Simulation summary

Sr2Rh (Fm-3m, No. 225) | r2SCAN | magnetic moment 0.00 μB/formula unit